r2SCAN with HSE06 band edges run on Bi₁₂SnO₂₀ in I23, Sn vacancy defect finished: unpaired electrons (charge +3) = 1, unpaired electrons (charge +2) = 0.00, unpaired electrons (charge +1) = 1, unpaired electrons (charge -4) = 0.00
r2SCAN+rVV10 run on CaMg₂N₂ in P3̄m1 finished: shear modulus = 84 GPa, Young's modulus = 202 GPa
r2SCAN+rVV10 with HSE06 band edges run on wurtzite CdSe, Ag-for-Cd substitution (remark: further charges may be stable) finished: transition level above valence band (0/-1) = 0.65 eV, transition level below conduction band (0/-1) = 0.94 eV
HSEsol run on Er₃Al₅O₁₂ garnet finished: Debye temperature = 644 K [experiment: Debye temperature 630 K]
r²SCAN run on Ta₃N₂ in P6₃/mcm finished: formation energy = -1.1 eV/atom
r²SCAN run on Sr2Ti4O9F2 in C2/m finished: shear modulus = 61.2 GPa, Young's modulus = 159 GPa, Poisson ratio = 0.30, density = 4.36 g/cm³, hydrostatic bulk modulus = 125 GPa, universal anisotropy index = 0.61
r²SCAN run on Nb₅VSn₂ in P4̄m2 finished: log moment slope with log volume = 2.80, hydrostatic bulk modulus = 160 GPa
r²SCAN run on Rh₃PtBi₄ in P2/m finished: unscreened plasma energy of free electrons = 5.80 eV, least unscreened plasma energy over polarisations = 5.32 eV, lowest plasmon = 14.84 eV, plasmonic quality −ε1/ε2 at 633 nm = 0.58, sunlight absorbed by an opaque piece = 34 %, daylight through a 10 nm film = 31 %
PBEsol run on Ba₂Sr₃InGa₅ in P6̄m2, neutral Ba vacancy defect, 33-atom host supercell finished: density of states within about 0.4 eV of the Fermi level = 0.649 states/eV per atom
r²SCAN run on Y₂Au₆Al in P3̄m1 finished: mean Bader charge (Y) = 1.88 e, mean Bader charge (Au) = -0.95 e, mean Bader charge (Al) = 1.95 e
RPBE run on galena (PbS) in Fm3̄m finished: elastic constant C33 = 109 GPa, elastic constant C44 = 20.1 GPa, elastic constant C66 = 20.1 GPa [experiment: C44 24.8 GPa (cubic)]
r²SCAN run on TlCd(NO₂)₃ in R3 finished: refractive indices for light polarised (across c) = 1.812, refractive indices for light polarised (along c) = 1.817
r2SCAN with spin–orbit coupling run on TiNbMnCo in P4mm finished: spin magnetisation = 0.22 T
r²SCAN run on Ga₅C₄ in P2₁ finished: formation energy = 0.0 eV/atom
r2SCAN+rVV10 with HSE06 band edges run on 2H-MoS2 in P63/mmc, H on S's site, in the growth that favours it most finished: formation energy with Fermi level at valence band top (charge +1) = 1.64 eV, formation energy with Fermi level at valence band top (charge 0) = 1.92 eV, formation energy with Fermi level at valence band top (charge -1) = 2.76 eV, formation energy with Fermi level at valence band top (charge -2) = 4.71 eV
vdW-DF3-opt2 run on rock-salt RbF finished: isotropic shear modulus = 15.2 GPa, isotropic Young's modulus = 39.1 GPa, isotropic Poisson's ratio = 0.288, elastic constant C11 = 68.4 GPa, elastic constant C12 = 12.0 GPa, elastic constant C13 = 12.0 GPa [experiment: shear modulus 12.7 GPa, Young's modulus 33.35 GPa (NaCl structure, polycrystal, 298 K, Voigt-Reuss-Hill average of single-crystal constants, from single-crystal elastic constants), Poisson's ratio 0.299 (NaCl structure, polycrystal, 298 K, Voigt-Reuss-Hill average of single-crystal constants, from single-crystal elastic constants), C11 55.25 GPa (NaCl structure, single crystal, 298 K, adiabatic, ultrasonic), C12 14 GPa (NaCl type, single crystal, 298 K)]